Calculated properties

According to r2SCAN+rVV10, As2 Mg1 Se4 (R-3m) has a bulk modulus B0 of 42 GPa.
At the DFT-r2SCAN level, Ir2 Pd1 Sn3 Y3 (P-62m) shows a bulk modulus B0 of 118 GPa.
According to DFT-r2SCAN, Ca2 Cu3 Li2 Zn12 (R-3m) has a bulk modulus B0 of 79 GPa.
At the SevenNet-l3i5 (machine-learned potential) level, Co1 Ge1 Si1 (P4/nbm) ((2,2) superlattice) shows a bulk modulus B0 of 143 GPa.
According to PET-MAD-S 1.6+D3(BJ) (machine-learned potential), Cl6 Ra1 Sn1 (R-3) has a bulk modulus B0 of 24 GPa.
According to DFT-PBEsol, Ag1 Au1 Ba2 Sb2 (P-6m2) has a bulk modulus B0 of 49 GPa.
At the DFT-r2SCAN level, Cr1 Fe1 Ge1 Ru1 (F-43m) shows a bulk modulus B0 of 210 GPa.
According to DFT-r2SCAN, Ge1 Rh1 Ta1 (F-43m) has a bulk modulus B0 of 200 GPa.
According to DFT-r2SCAN, Ag1 Mn1 Sc2 (P4/mmm) has a bulk modulus B0 of 74 GPa.
At the PET-MAD-S 1.6 (machine-learned potential) level, Au3 Cu1 Mg2 Y2 (I4mm) shows a bulk modulus B0 of 75 GPa.
At the r2SCAN+D4 level, O18 S6 (P-1) shows a bulk modulus B0 of 12 GPa.
At the DFT-r2SCAN level, Ba6 P1 Sn2 (P2_1/c) shows a bulk modulus B0 of 16 GPa.